DFT results

r2SCAN predicts that MgCu2O4 (R3m) has an E_f of -1.22 eV per atom.
r²SCAN+rVV10 gives UHSBr (R3m) a U atomic magnetic moment μ(U) of 1.63 μB, a S atomic magnetic moment μ(S) of -0.07 μB and a Br atomic magnetic moment μ(Br) of -0.04 μB.